First-principles data

orthorhombic rubidium lithium neptunium telluride RbLiNpTe3 (space group Cmcm) by r²SCAN+rVV10 -> b-axis hole effective mass 1.9 mₑ, hole effective mass along the a axis 2.6 mₑ, hole mass parallel to the c-axis 3.0 mₑ
Mn5Si4O14 (space group P-1) by r²SCAN+U -> mh* (4° from b) 36 mₑ
hexagonal BiFS (space group P6_3/mmc) by r²SCAN -> hole effective mass mh* in the (001) plane 1.0 mₑ, hole mass parallel to the c-axis 2.5 mₑ
monoclinic strontium copper ruthenium oxide Sr2CuRuO6 (space group C2/m) by r²SCAN -> valence-band hole effective mass at an angle of 5° to the reciprocal axis a* 11 mₑ, effective mass of holes in the plane normal to that direction 1.9 mₑ